Computed values

We ran r2SCAN+SOC on BiCaTe3 [#12] and found that its conventional cell volume is 828.7 Å³ and its number of atoms in the cell is 20.
We ran r²SCAN on CaCs2MgP2 [#115] and found that its cell volume (Z = 1) is 191.3 Å³ and its volume per atom is 31.89 Å³.